| Formula | Space group | System | Functional | Remark | Result |
|---|---|---|---|---|---|
| BaAu₂SnTe₄ | I222, orthorhombic | - | GAM | doubtful: it relaxed to a cell whose proportions differ from the given one's by over 8% | formation energy -0.5 eV per atom |
| Sr₆AlFeO₂ | Fm3̄m, cubic | uniaxially strained by -1.5% along [111] | PBEsol+SOC | - | theoretical band gap 0.0 eV |
| KBPO₄F | Cc, monoclinic | evaluated at temperature T = 600 K | DFT (r2SCAN) | - | cubic forces at classical thermal displacements percent of harmonic 19; four phonon percent of heat carrying phonons scattering 26; tunnelling percent of conductivity 27 |
| ZrMnCoSi₂ | I4̄m2, tetragonal | - | DFT (r2SCAN) | - | mean spins with what they induce (Mn) 3.4 μB; mean spins with what they induce (Co) 1.07 μB |
| CsK2CoH6 | R-3 | - | DFT (r2SCAN) | - | theoretical band gap 2.6 eV |
| Sr₄Cu₂O₇ | P2₁/c, monoclinic | - | r2SCAN + spin-orbit coupling | The undoped crystal's own electrons and holes change the coefficient by 10 μV/K or more up to 10¹⁹ per cm³ at 900 K, and the second set's often at heavier doping and lower temperature too. Those values hang on the gap, and on giving electrons and holes the same relaxation time. r2SCAN usually makes a gap too narrow | undoped Seebeck coefficient with scattering by density of states (600 K) 479 μV/K; undoped Seebeck coefficient with scattering by density of states (900 K) 232 μV/K |
| CsCmO₂ | P6₃/mmc, hexagonal | - | DFT (r2SCAN) | - | energy above hull 0.0 meV/atom; cohesive energy 5.21 eV/atom; density 8.65 g/cm³; net moment 0.00 μB per formula unit; formation energy with spin-orbit coupling -2.664 eV/atom |
| a-Se₉₁Ge₉ | - | - | r2SCAN+rVV10 | a learned potential made the glass | harmonic heat capacity (500 K) 0.312 J/(g K); harmonic heat capacity (600 K) 0.314 J/(g K) |
| MnCoNiIn | F4̄3m, cubic | - | DFT (r2SCAN) | - | log moment slope with log volume 0.47; hydrostatic bulk modulus 144 GPa |
| BaPtGe₃ | I4mm, tetragonal | - | DFT (r2SCAN) | - | percent change of axes for 1 percent of volume (a) 0.33; percent change of axes for 1 percent of volume (c) 0.33 |
| BaYInO4 | P21/c | - | DFT (r2SCAN) | - | mean Bader charge (Ba) 1.56 e; mean Bader charge (Y) 2.20 e; mean Bader charge (In) 1.92 e; mean Bader charge (O) -1.42 e |
| PtB | I4/mmm, tetragonal | - | DFT (r2SCAN) | - | states at the Fermi level per eV per atom of its element (Pt 5d) 0.060; states at the Fermi level per eV per atom of its element (B 2p) 0.095 |